Calculated properties

At the DFT (r2SCAN) level, Pd3Pb2Te2 (space group Pmmn) shows an imaginary dielectric function ε_2 (interband only) at 0.5 eV of 44, an imaginary dielectric function ε_2 (interband only) at 0.75 eV of 30, an imaginary dielectric function ε_2 (interband only) at 1 eV of 27, an imaginary dielectric function ε_2 (interband only) at 1.25 eV of 16, an imaginary dielectric function ε_2 (interband only) at 1.5 eV of 17 and an imaginary dielectric function ε_2 (interband only) at 2 eV of 17. At the DFT (r2SCAN) level, LaIr4In (space group F-43m, cubic) shows an imaginary dielectric function ε_2 (interband only) at 0.5 eV of 131, an imaginary dielectric function ε_2 (interband only) at 0.75 eV of 54, an imaginary dielectric function ε_2 (interband only) at 1 eV of 37, an imaginary dielectric function ε_2 (interband only) at 1.25 eV of 31, an imaginary dielectric function ε_2 (interband only) at 1.5 eV of 31 and an imaginary dielectric function ε_2 (interband only) at 2 eV of 40. At the DFT (r2SCAN) level, Li6Sr3Pb5 (space group Immm, orthorhombic) shows an imaginary dielectric function ε_2 (interband only) at 0.5 eV of 31, an imaginary dielectric function ε_2 (interband only) at 0.75 eV of 26, an imaginary dielectric function ε_2 (interband only) at 1 eV of 19, an imaginary dielectric function ε_2 (interband only) at 1.25 eV of 15, an imaginary dielectric function ε_2 (interband only) at 1.5 eV of 14 and an imaginary dielectric function ε_2 (interband only) at 2 eV of 17. At the DFT (r2SCAN) level, Ca3Mg3Zn8 (space group Immm, orthorhombic) shows an imaginary dielectric function ε_2 (interband only) at 0.5 eV of 92, an imaginary dielectric function ε_2 (interband only) at 0.75 eV of 59, an imaginary dielectric function ε_2 (interband only) at 1 eV of 44, an imaginary dielectric function ε_2 (interband only) at 1.25 eV of 42, an imaginary dielectric function ε_2 (interband only) at 1.5 eV of 33 and an imaginary dielectric function ε_2 (interband only) at 2 eV of 14. According to DFT (r2SCAN), Mg2ZrZn4 (space group Immm, orthorhombic) has an imaginary dielectric function ε_2 (interband only) at 0.5 eV of 57, an imaginary dielectric function ε_2 (interband only) at 0.75 eV of 50, an imaginary dielectric function ε_2 (interband only) at 1 eV of 57, an imaginary dielectric function ε_2 (interband only) at 1.25 eV of 39, an imaginary dielectric function ε_2 (interband only) at 1.5 eV of 29 and an imaginary dielectric function ε_2 (interband only) at 2 eV of 21. At the DFT (r2SCAN) level, La2Ag4In5 (space group Immm) shows an imaginary dielectric function ε_2 (interband only) at 3 eV of 13 and an imaginary dielectric function ε_2 (interband only) at 5 eV of 5.6. According to DFT (r2SCAN), Ca4Au5Ge2 (space group P2/m) has an imaginary dielectric function ε_2 (interband only) at 3 eV of 9.2 and an imaginary dielectric function ε_2 (interband only) at 5 eV of 5.8. According to DFT (r2SCAN), B2 RhAl (space group Pm-3m) has an imaginary dielectric function ε_2 (interband only) at 3 eV of 12 and an imaginary dielectric function ε_2 (interband only) at 5 eV of 4.9. According to DFT (r2SCAN), NaPd3Si2 (space group Imm2, orthorhombic) has an imaginary dielectric function ε_2 (interband only) at 0.5 eV of 37, an imaginary dielectric function ε_2 (interband only) at 0.75 eV of 23, an imaginary dielectric function ε_2 (interband only) at 1 eV of 30, an imaginary dielectric function ε_2 (interband only) at 1.25 eV of 26, an imaginary dielectric function ε_2 (interband only) at 1.5 eV of 21 and an imaginary dielectric function ε_2 (interband only) at 2 eV of 16. According to DFT (r2SCAN), Zr2Co2Pt (space group P4/mbm, tetragonal) has an imaginary dielectric function ε_2 (interband only) at 0.5 eV of 60, an imaginary dielectric function ε_2 (interband only) at 0.75 eV of 44, an imaginary dielectric function ε_2 (interband only) at 1 eV of 37, an imaginary dielectric function ε_2 (interband only) at 1.25 eV of 31, an imaginary dielectric function ε_2 (interband only) at 1.5 eV of 31 and an imaginary dielectric function ε_2 (interband only) at 2 eV of 23. According to DFT (r2SCAN), La3NiGa3Sn2 (space group P-62m, hexagonal) has an imaginary dielectric function ε_2 (interband only) at 0.5 eV of 24, an imaginary dielectric function ε_2 (interband only) at 0.75 eV of 32, an imaginary dielectric function ε_2 (interband only) at 1 eV of 23, an imaginary dielectric function ε_2 (interband only) at 1.25 eV of 27, an imaginary dielectric function ε_2 (interband only) at 1.5 eV of 31 and an imaginary dielectric function ε_2 (interband only) at 2 eV of 25. According to DFT (r2SCAN), Ti4SnN2Se (space group P-6m2) has an imaginary dielectric function ε_2 (interband only) at 0.5 eV of 47, an imaginary dielectric function ε_2 (interband only) at 0.75 eV of 28, an imaginary dielectric function ε_2 (interband only) at 1 eV of 30, an imaginary dielectric function ε_2 (interband only) at 1.25 eV of 30, an imaginary dielectric function ε_2 (interband only) at 1.5 eV of 21 and an imaginary dielectric function ε_2 (interband only) at 2 eV of 17. According to DFT (r2SCAN), NbSb (space group P213, cubic) has an imaginary dielectric function ε_2 (interband only) at 0.5 eV of 83, an imaginary dielectric function ε_2 (interband only) at 0.75 eV of 40, an imaginary dielectric function ε_2 (interband only) at 1 eV of 22, an imaginary dielectric function ε_2 (interband only) at 1.25 eV of 14, an imaginary dielectric function ε_2 (interband only) at 1.5 eV of 16 and an imaginary dielectric function ε_2 (interband only) at 2 eV of 20. According to DFT (r2SCAN), YIrSb (space group Pnma) has an imaginary dielectric function ε_2 (interband only) at 0.5 eV of 38, an imaginary dielectric function ε_2 (interband only) at 0.75 eV of 22, an imaginary dielectric function ε_2 (interband only) at 1 eV of 20, an imaginary dielectric function ε_2 (interband only) at 1.25 eV of 16, an imaginary dielectric function ε_2 (interband only) at 1.5 eV of 14 and an imaginary dielectric function ε_2 (interband only) at 2 eV of 12. According to DFT (r2SCAN), Sc2NiP2 (space group P63/mmc) has an imaginary dielectric function ε_2 (interband only) at 3 eV of 11 and an imaginary dielectric function ε_2 (interband only) at 5 eV of 8.8. According to DFT (r2SCAN), Ca2PtGe2 (space group C2/m) has an imaginary dielectric function ε_2 (interband only) at 3 eV of 14 and an imaginary dielectric function ε_2 (interband only) at 5 eV of 6.6.